Within r2SCAN meta-GGA, Y$_{2}$Pt$_{3}$Si (P2$_{1}$/m) is found to have a cell volume (12 atoms) of 230.6 Å³.
Al$_{4}$HfZrC$_{5}$ (R3m) was studied in PET-OMAD-S (machine-learned potential), where its cell volume (hexagonal axes) equals 389.6 Å³ and its number of formula units Z equals 3.
La$_{2}$GaAlO$_{6}$ (P2$_{1}$/c) was studied in HSE06 hybrid DFT, where its cell volume (20 atoms) equals 225.8 Å³.
LaPdGeN (P4/nmm) was studied in PET-OMat-S (machine-learned potential), where its cell volume equals 142.2 Å³ and its number of formula units Z equals 2.
Cs$_{2}$BaW$_{2}$O$_{8}$ (R-3m) was studied in GGA-PBEsol, where its cell volume (hexagonal axes, Z = 3) equals 759.3 Å³.
Within r2SCAN meta-GGA, Sr$_{5}$Se$_{4}$Te (I4/m) is found to have a cell volume of 646.6 Å³ and a number of formula units Z of 2.
kesterite-type copper zinc tin sulfide was studied in PET-OMat-S (machine-learned potential), where its cell volume (16 atoms) equals 325.5 Å³.
Within vdW-DF3-opt2, MgBeGe$_{2}$P$_{4}$ (I-4) is found to have a cell volume (16 atoms) of 315.6 Å³.
Within PET-OMat-S (machine-learned potential), A15 Mo$_{3}$Os is found to have a cell volume of 124.0 Å³, a number of formula units Z of 2 and a volume per atom of 15.50 Å³.
hcp Hf (P63/mmc) was studied in rMS-RPBEl, where its cell volume (2 atoms) equals 44.07 Å³.
Nb$_{3}$Rh$_{2}$As$_{2}$ (P2$_{1}$/m) was studied in r2SCAN+rVV10, where its cell volume (14 atoms) equals 220.4 Å³ and its volume per atom equals 15.74 Å³.
SnS$_{2}$ (tin(IV) sulfide) (Fd-3m) was studied in r2SCAN+rVV10, where its cell volume equals 1114 Å³ and its number of atoms in the cell equals 48.